Task: estimate the PBEsol result for WMoB4 [R3m, rhombohedral].
Answer: volume of the unit cell (hexagonal axes) 162.9 Å³ and number of formula units Z 3

Q: What does r2SCAN give for K2Ta2WO9 [Cm, monoclinic]?
A: The volume of the conventional unit cell (Z = 2) is 367.9 Å³.

Task: estimate the r2SCAN result for CaAuGa6 [P4/mmm, tetragonal].
Answer: unit cell volume 156.6 Å³ and number of formula units Z 1

Q: What does PBE give for TaNbN2 [Pmm2]?
A: The conventional cell volume is 43.76 Å³, the number of formula units Z is 1 and the volume per atom is 10.94 Å³.

Q: What does r2SCAN+rVV10 give for Ho4In3 [I4/mmm, tetragonal]?
A: The cell volume (Z = 2) is 368.2 Å³ and the volume per atom is 26.30 Å³.

Q: What does SevenNet-l3i5 (machine-learned potential) give for SnGeSi2O8 [C2]?
A: The conventional cell volume is 390.6 Å³, the number of formula units Z is 2 and the volume per atom is 16.28 Å³.

Q: What does PBEsol give for Nb5WCo4 [P4/mmm]?
A: The unit cell volume (10 atoms) is 143.4 Å³ and the volume per atom is 14.34 Å³.

Q: What does r2SCAN give for Cs2S2O6 [P6_3mc, hexagonal]?
A: The unit cell volume is 407.4 Å³ and the number of atoms in the cell is 20.

Q: What does PET-MAD-S 1.6 (machine-learned potential) give for Ga5N3As2 [C2, monoclinic]?
A: The conventional cell volume (20 atoms) is 303.1 Å³.

Task: estimate the r2SCAN result for LaLu5Sc2O12 [Cm, monoclinic].
Answer: conventional cell volume (Z = 2) 536.2 Å³

Q: What does PBE+D3 give for α-quartz SiO2 [P3_221, trigonal]?
A: The unit cell volume is 113.2 Å³, the number of atoms in the cell is 9 and the volume per atom is 12.58 Å³.

Q: What does r2SCAN give for RbIrSbO6 [P312, trigonal]?
A: The unit cell volume (Z = 1) is 152.4 Å³ and the volume per atom is 16.93 Å³.

Task: estimate the PET-MAD-S 1.6+D3(BJ) (machine-learned potential) result for Mg2Zn2S3Te [Pmm2].
Answer: unit cell volume 183.3 Å³ and number of atoms in the cell 8

Task: estimate the PBEsol result for NaTbTe2 [R-3m].
Answer: unit cell volume (hexagonal axes, 12 atoms) 371.5 Å³ and volume per atom 30.96 Å³

Task: estimate the r2SCAN result for Cs3RbPd2Te4 [C2, monoclinic].
Answer: unit-cell volume 764.9 Å³ and number of atoms in the cell 20

Task: estimate the HSE06+D3 result for Bi2Se3 [P-3m1, trigonal].
Answer: unit cell volume 139.7 Å³, number of atoms in the cell 5 and volume per atom 27.94 Å³